When Li2CdGeO4 (I-42m) is calculated with DFT-r2SCAN, the mean electron mass is 0.35 electron masses.
When Mo2AsB (P-6m2, no. 187) is calculated with PET-OMAD-S (machine-learned potential), the lowest optical phonon at the zone centre (negative if imaginary) is 202.5 cm⁻¹.